First-principles data

GGA-PBE gives Al8C3SiGe2 (Cm) a unit-cell volume (28 atoms) of 454.4 Å³.
r²SCAN gives molybdenum dinitride (P-6m2) a unit-cell volume (3 atoms) of 28.35 Å³.
GGA-PBEsol predicts that NiCoFe2 (I-4m2) has a unit-cell volume (8 atoms) of 86.51 Å³ and a volume per atom of 10.81 Å³.
SevenNet-l3i5 (machine-learned potential) gives TiHfSi2O8 (I-4m2) a unit-cell volume of 251.9 Å³, a number of formula units Z of 2 and a volume per atom of 10.50 Å³.
GGA-PBEsol gives PdRb2S2 (Cmc21) a unit-cell volume (Z = 4) of 529.7 Å³.
GGA-PBE gives iridium ditelluride (Pa-3) a unit-cell volume of 279.8 Å³ and a number of atoms in the cell of 12.
r2SCAN+rVV10 gives NbLaS4 (P21/c) a unit-cell volume (Z = 4) of 570.2 Å³ and a volume per atom of 23.76 Å³.
r²SCAN predicts that WVN (P31m) has a unit-cell volume of 102.0 Å³, a number of formula units Z of 3 and a volume per atom of 11.33 Å³.
GGA-PBE predicts that Nb2InCsO7 (P4/mmm) has a unit-cell volume (11 atoms) of 173.2 Å³.
GGA-PBEsol gives WNb (Cmmm) a unit-cell volume of 65.72 Å³, a number of atoms in the cell of 4 and a volume per atom of 16.43 Å³.
r²SCAN gives HfZr2NiRh2In3 (Amm2) a unit-cell volume of 328.7 Å³, a number of formula units Z of 2 and a volume per atom of 18.26 Å³.
MACE-MPA-0 (machine-learned potential) gives Ga2Cd3O6 (R3m) a unit-cell volume (hexagonal axes, Z = 3) of 455.1 Å³.
r²SCAN predicts that ZnAl2Se4 (P-42c) has a unit-cell volume (14 atoms) of 371.3 Å³.
r2SCAN+rVV10 gives Pd3Te (I-4) a unit-cell volume (Z = 8) of 549.8 Å³.
r2SCAN+rVV10 predicts that RbAlSe2 (C2/c) has a unit-cell volume (16 atoms) of 491.8 Å³ and a volume per atom of 30.74 Å³.
r2SCAN+rVV10 gives Sc6Mg2O (Fm-3m) a unit-cell volume of 748.8 Å³ and a number of atoms in the cell of 36.
r²SCAN gives CaMg3In7 (Cmcm) a unit-cell volume (44 atoms) of 1098 Å³ and a volume per atom of 24.95 Å³.
GGA-PBE predicts that HfZrTa4Si2 (I-4m2) has a unit-cell volume (32 atoms) of 585.6 Å³ and a volume per atom of 18.30 Å³.
r²SCAN predicts that ScIr2Ga4 (R-3m) has a unit-cell volume (hexagonal axes) of 336.4 Å³ and a number of formula units Z of 3.
r²SCAN predicts that Bi2AgPd6 (C2/m) has a unit-cell volume (18 atoms) of 313.0 Å³ and a volume per atom of 17.39 Å³.
r²SCAN predicts that CrAgLiO4 (I-4) has a unit-cell volume (Z = 2) of 203.4 Å³.
MACE-MPA-0 (machine-learned potential) predicts that Ga4ZnMnO8 (F-43m) has a unit-cell volume (Z = 4) of 620.1 Å³ and a volume per atom of 11.07 Å³.
GGA-PBEsol gives HfGaTe (P4/nmm) a unit-cell volume (Z = 2) of 124.4 Å³ and a volume per atom of 20.73 Å³.
r²SCAN predicts that CoCu8 (I4/mmm) has a unit-cell volume (Z = 2) of 207.3 Å³.